Simulation summary

Compound & Symmetry & Functional & Result \\
\hline
ZrNiAu & I4mm, no. 107 & r2SCAN meta-GGA & E$_{hull}$ 39 meV per atom; cohesion energy 5.11 eV atom⁻¹; D(E$_F$) 0.39 per eV per atom; band-structure Sommerfeld coefficient γ$_{band}$ 2.73 mJ/(mol K²); theoretical density 11.6 g/cm3; heat of formation with spin-orbit effects included -0.545 eV atom⁻¹ \\
EuLuAuTe$_3$ & P2$_1$/m, no. 11 & r2SCAN+rVV10 & E$_{hull}$ 9 meV per atom; cohesion energy 4.36 eV atom⁻¹; D(E$_F$) 0.23 per eV per atom; band-structure Sommerfeld coefficient γ$_{band}$ 3.24 mJ/(mol K²); theoretical density 8.65 g/cm3; heat of formation with spin-orbit effects included -1.299 eV atom⁻¹ \\
Zr$_2$V$_3$Ru & P6$_3$/mmc, no. 194 & r2SCAN meta-GGA & E$_{hull}$ 11 meV per atom; cohesion energy 5.55 eV atom⁻¹; D(E$_F$) 0.74 per eV per atom; band-structure Sommerfeld coefficient γ$_{band}$ 10.44 mJ/(mol K²); theoretical density 7.32 g/cm3 \\
Cr$_5$Fe$_3$ & Cmmm, no. 65 & r2SCAN meta-GGA & E$_{hull}$ 170 meV per atom; cohesion energy 3.76 eV atom⁻¹; D(E$_F$) 0.39 per eV per atom; band-structure Sommerfeld coefficient γ$_{band}$ 7.36 mJ/(mol K²); theoretical density 7.04 g/cm3 \\
SrCo2GeP & I4mm & r2SCAN meta-GGA & E$_{hull}$ 10 meV per atom; cohesion energy 4.30 eV atom⁻¹; D(E$_F$) 0.45 per eV per atom; band-structure Sommerfeld coefficient γ$_{band}$ 5.25 mJ/(mol K²); theoretical density 5.99 g/cm3 \\
Sc$_3$Zn$_4$Ga$_2$ & C2/m, no. 12 & r2SCAN meta-GGA & E$_{hull}$ 20 meV per atom; cohesion energy 3.15 eV atom⁻¹; D(E$_F$) 0.46 per eV per atom; band-structure Sommerfeld coefficient γ$_{band}$ 9.81 mJ/(mol K²); theoretical density 5.75 g/cm3 \\
Ca$_2$Au$_3$Sn$_2$ & R$\bar{3}$m, no. 166 & r2SCAN meta-GGA & E$_{hull}$ 8 meV per atom; cohesion energy 3.69 eV atom⁻¹; D(E$_F$) 0.32 per eV per atom; band-structure Sommerfeld coefficient γ$_{band}$ 5.25 mJ/(mol K²); theoretical density 9.42 g/cm3; heat of formation with spin-orbit effects included -0.702 eV atom⁻¹ \\
TiPt$_5$Sb & P4/mmm, no. 123 & r2SCAN meta-GGA & E$_{hull}$ 13 meV per atom; cohesion energy 5.75 eV atom⁻¹; D(E$_F$) 0.73 per eV per atom; band-structure Sommerfeld coefficient γ$_{band}$ 12.04 mJ/(mol K²); theoretical density 16 g/cm3; heat of formation with spin-orbit effects included -0.627 eV atom⁻¹ \\
Ba$_2$GaAl$_4$Ge$_3$ & P$\bar{4}$m2, no. 115 & r2SCAN meta-GGA & E$_{hull}$ 104 meV per atom; cohesion energy 3.67 eV atom⁻¹; D(E$_F$) 0.32 per eV per atom; band-structure Sommerfeld coefficient γ$_{band}$ 7.5 mJ/(mol K²); theoretical density 4.84 g/cm3 \\
SrMg6In4 & P-6m2 & r2SCAN meta-GGA & E$_{hull}$ 17 meV per atom; cohesion energy 2.20 eV atom⁻¹; D(E$_F$) 0.30 per eV per atom; band-structure Sommerfeld coefficient γ$_{band}$ 7.8 mJ/(mol K²); theoretical density 4.13 g/cm3 \\
Zr3Ta4 & I4/mmm & r2SCAN meta-GGA & E$_{hull}$ 107 meV per atom; cohesion energy 6.88 eV atom⁻¹; D(E$_F$) 1.12 per eV per atom; band-structure Sommerfeld coefficient γ$_{band}$ 18.48 mJ/(mol K²); theoretical density 11.7 g/cm3; heat of formation with spin-orbit effects included 0.102 eV atom⁻¹ \\
BaLaNi$_2$Sb$_2$ & P$\bar{3}$m1, no. 164 & r2SCAN+rVV10 & E$_{hull}$ 74 meV per atom; cohesion energy 4.50 eV atom⁻¹; D(E$_F$) 0.38 per eV per atom; band-structure Sommerfeld coefficient γ$_{band}$ 5.28 mJ/(mol K²); theoretical density 6.89 g/cm3; heat of formation with spin-orbit effects included -0.853 eV atom⁻¹ \\
MnPd$_{12}$Bi$_3$ & P4/mmm, no. 123 & r2SCAN meta-GGA & E$_{hull}$ 4 meV per atom; cohesion energy 3.98 eV atom⁻¹; D(E$_F$) 0.25 per eV per atom; band-structure Sommerfeld coefficient γ$_{band}$ 9.4 mJ/(mol K²); theoretical density 12.22 g/cm3; heat of formation with spin-orbit effects included -0.231 eV atom⁻¹ \\
Ni$_6$GaAl$_5$ & Cmmm, no. 65 & r2SCAN meta-GGA & E$_{hull}$ 5 meV per atom; cohesion energy 4.69 eV atom⁻¹; D(E$_F$) 0.39 per eV per atom; band-structure Sommerfeld coefficient γ$_{band}$ 11.0 mJ/(mol K²); theoretical density 6.55 g/cm3 \\
W$_5$Mo$_7$ & C2/m, no. 12 & r2SCAN meta-GGA & E$_{hull}$ 5 meV per atom; cohesion energy 6.61 eV atom⁻¹; D(E$_F$) 0.44 per eV per atom; band-structure Sommerfeld coefficient γ$_{band}$ 12.4 mJ/(mol K²); theoretical density 13.98 g/cm3; heat of formation with spin-orbit effects included 0.005 eV atom⁻¹ \\
Y$_2$RuCu & P4/mmm, no. 123 & r2SCAN meta-GGA & E$_{hull}$ 0.0 meV per atom; cohesion energy 4.92 eV atom⁻¹; D(E$_F$) 0.67 per eV per atom; band-structure Sommerfeld coefficient γ$_{band}$ 6.28 mJ/(mol K²); theoretical density 7.01 g/cm3 \\
BiSc$_3$Te$_2$ & Immm, no. 71 & r2SCAN+rVV10 & E$_{hull}$ 49 meV per atom; cohesion energy 4.52 eV atom⁻¹; D(E$_F$) 0.62 per eV per atom; band-structure Sommerfeld coefficient γ$_{band}$ 8.70 mJ/(mol K²); theoretical density 6.45 g/cm3; heat of formation with spin-orbit effects included -1.143 eV atom⁻¹ \\
TiTaNb2 & P4/mmm & r2SCAN meta-GGA & E$_{hull}$ 55 meV per atom; cohesion energy 6.32 eV atom⁻¹; D(E$_F$) 1.41 per eV per atom; band-structure Sommerfeld coefficient γ$_{band}$ 13.24 mJ/(mol K²); theoretical density 9.60 g/cm3; heat of formation with spin-orbit effects included 0.050 eV atom⁻¹ \\
Cu$_3$MgNi$_4$O$_{12}$ & Im$\bar{3}$, no. 204 & r2SCAN+U & E$_{hull}$ 128 meV per atom; D(E$_F$) 0.18 per eV per atom; band-structure Sommerfeld coefficient γ$_{band}$ 8.4 mJ/(mol K²); theoretical density 5.91 g/cm3 \\
Ru$_4$Al$_3$Si & R$\bar{3}$m, no. 166 & r2SCAN meta-GGA & E$_{hull}$ 0.0 meV per atom; cohesion energy 5.83 eV atom⁻¹; D(E$_F$) 0.64 per eV per atom; band-structure Sommerfeld coefficient γ$_{band}$ 12.00 mJ/(mol K²); theoretical density 8.22 g/cm3 \\
Hf$_2$FeGe & P2$_1$/m, no. 11 & r2SCAN meta-GGA & E$_{hull}$ 140 meV per atom; cohesion energy 5.75 eV atom⁻¹; D(E$_F$) 0.45 per eV per atom; band-structure Sommerfeld coefficient γ$_{band}$ 4.28 mJ/(mol K²); theoretical density 11.52 g/cm3; heat of formation with spin-orbit effects included -0.433 eV atom⁻¹ \\
Y$_3$InO & P6$_3$/mmc, no. 194 & r2SCAN meta-GGA & E$_{hull}$ 26 meV per atom; cohesion energy 5.08 eV atom⁻¹; D(E$_F$) 0.49 per eV per atom; band-structure Sommerfeld coefficient γ$_{band}$ 5.85 mJ/(mol K²); theoretical density 5.89 g/cm3 \\
Ti$_5$RhIr$_6$ & Immm, no. 71 & r2SCAN meta-GGA & E$_{hull}$ 12 meV per atom; cohesion energy 6.87 eV atom⁻¹; D(E$_F$) 0.46 per eV per atom; band-structure Sommerfeld coefficient γ$_{band}$ 13.0 mJ/(mol K²); theoretical density 14.08 g/cm3; heat of formation with spin-orbit effects included -0.894 eV atom⁻¹ \\
Y5MgRh4 & P4/mmm & r2SCAN meta-GGA & E$_{hull}$ 36 meV per atom; cohesion energy 5.13 eV atom⁻¹; D(E$_F$) 0.55 per eV per atom; band-structure Sommerfeld coefficient γ$_{band}$ 12.9 mJ/(mol K²); theoretical density 6.80 g/cm3 \\
Zr$_2$RhAl & Amm2, no. 38 & r2SCAN meta-GGA & E$_{hull}$ 94 meV per atom; cohesion energy 5.73 eV atom⁻¹; D(E$_F$) 0.70 per eV per atom; band-structure Sommerfeld coefficient γ$_{band}$ 6.60 mJ/(mol K²); theoretical density 6.84 g/cm3 \\
Cs2RbZnF6 & Fm-3m & r2SCAN meta-GGA & E$_{hull}$ 0.0 meV per atom; cohesion energy 3.51 eV atom⁻¹; D(E$_F$) 0.65 per eV per atom; band-structure Sommerfeld coefficient γ$_{band}$ 15.3 mJ/(mol K²); theoretical density 4.58 g/cm3 \\
AgIr$_2$S$_4$ & Fd$\bar{3}$m, no. 227 & r2SCAN meta-GGA & E$_{hull}$ 20 meV per atom; cohesion energy 4.56 eV atom⁻¹; D(E$_F$) 0.75 per eV per atom; band-structure Sommerfeld coefficient γ$_{band}$ 12.39 mJ/(mol K²); theoretical density 7.94 g/cm3; heat of formation with spin-orbit effects included -0.442 eV atom⁻¹ \\
Ta$_2$VRu & P4/mmm, no. 123 & r2SCAN meta-GGA & E$_{hull}$ 14 meV per atom; cohesion energy 7.06 eV atom⁻¹; D(E$_F$) 0.48 per eV per atom; band-structure Sommerfeld coefficient γ$_{band}$ 4.56 mJ/(mol K²); theoretical density 13.72 g/cm3; heat of formation with spin-orbit effects included -0.350 eV atom⁻¹ \\
AuZn$_5$ & Cm, no. 8 & r2SCAN meta-GGA & E$_{hull}$ 31 meV per atom; cohesion energy 1.89 eV atom⁻¹; D(E$_F$) 0.18 per eV per atom; band-structure Sommerfeld coefficient γ$_{band}$ 2.58 mJ/(mol K²); theoretical density 9.87 g/cm3; heat of formation with spin-orbit effects included -0.095 eV atom⁻¹ \\
NiCu3Zn4 & P4/mmm & r2SCAN meta-GGA & E$_{hull}$ 9 meV per atom; cohesion energy 2.91 eV atom⁻¹; D(E$_F$) 0.30 per eV per atom; band-structure Sommerfeld coefficient γ$_{band}$ 5.60 mJ/(mol K²); theoretical density 8.66 g/cm3 \\
Ni$_3$RhGe$_4$ & Pm, no. 6 & r2SCAN meta-GGA & E$_{hull}$ 0.0 meV per atom; cohesion energy 4.70 eV atom⁻¹; D(E$_F$) 0.27 per eV per atom; band-structure Sommerfeld coefficient γ$_{band}$ 5.20 mJ/(mol K²); theoretical density 8.57 g/cm3 \\
HfIr4Zn2Ga & P4/mmm & r2SCAN meta-GGA & E$_{hull}$ 1 meV per atom; cohesion energy 5.71 eV atom⁻¹; D(E$_F$) 0.17 per eV per atom; band-structure Sommerfeld coefficient γ$_{band}$ 3.12 mJ/(mol K²); theoretical density 16.45 g/cm3; heat of formation with spin-orbit effects included -0.604 eV atom⁻¹ \\